Simulation summary

compound; space group; system; theory; remark; formation enthalpy [eV atom⁻¹]; measured
Pb2CdSnSe2S2; Pm; -; r2SCAN meta-GGA; doubtful: it includes the strain energy of another functional's geometry; -0.58; -
Mg8Cd23SnSe32; P-42m; -; HSEsol; -; -0.87; -
FeRhNi2; P4/mmm; -; WC; doubtful: it includes the strain energy of another functional's geometry; -0.05; -
Pb2TaO4; I4/mmm; -; HSE06 hybrid DFT; doubtful: it includes the strain energy of another functional's geometry; -1.74; -
OsSeS; Pca21; -; HSEsol; -; -0.51; -
Ba2FeLi; R3m; -; DFT (PBEsol); not the ground state; 0.50; -
Na2AgPd3Al4; P-4m2; -; r2SCAN meta-GGA; -; -0.40; -
PbRu2O6; P-31m; -; SOGGA; -; -1.04; -
Zr5InSn3; P63/mcm; -; r2SCAN meta-GGA; -; -0.60; -
Sr3Cu2RuO9; P-3m1; -; r²SCAN+U; -; -1.82; -
Nb4Pt3Rh; Pmmm; -; r2SCAN meta-GGA; -; -0.67; -
TlAgBi2SnS5; R3m; -; r²SCAN+rVV10; -; -0.41; -
La3Y2LuO9; P3m1; -; r2SCAN meta-GGA; -; -3.76; -
Fe2Pt3Ni; C2/m; -; r2SCAN meta-GGA; -; -0.31; -
Ga4NP2Bi; R3m; -; HSE06 hybrid DFT; -; -0.06; -
C15H18NOP; P2_1; -; r²SCAN+rVV10; -; -0.08; -
CaPt3B; P4mm; -; RPA@r²SCAN; -; -0.68; -
rock-salt nickel hydride; -; -; r2SCAN meta-GGA; -; -0.01; formation enthalpy -4.4 kJ/mol
PbMgS2; R-3m; -; r2SCAN meta-GGA; -; -1.10; -
1T-tin diselenide; P-3m1; -; PBEsol+D3(BJ); doubtful: it includes the strain energy of another functional's geometry; -0.36; formation enthalpy -125 kJ/mol (298 K)
Y4O; C2/c; -; r²SCAN+rVV10; -; -1.20; -
La3NiSi2; Pnma; -; r2SCAN meta-GGA; -; -0.70; -
La4Ni3O10; Cmce; -; PBE+U; -; -2.60; -
Li2LaPuO2Se2; P4mm; -; r2SCAN meta-GGA; -; -2.55; -
C14H10AgN5O3S2; P2/c; -; r²SCAN+rVV10; -; 0.01; -
Sc2(SO4)2(SeO4); Pc; -; r²SCAN+rVV10; -; -2.08; -
TlCu2O4; C2/c; -; r2SCAN meta-GGA; -; -0.74; -
Mo0.75Nb0.25Se2; P6_3/mmc; configurationally random alloy; r²SCAN+rVV10; -; -0.81; -
LiV4O5F7; P1; -; r²SCAN+U; -; -2.81; -
Cd3Zn13O16; Pmm2; -; PBE0; -; -1.43; -
Lu3IrO7; P2_1/m; -; r2SCAN meta-GGA; -; -2.89; -
Rh2Sn; Pnma; -; optB86b-vdW; doubtful: it includes the strain energy of another functional's geometry; -0.38; -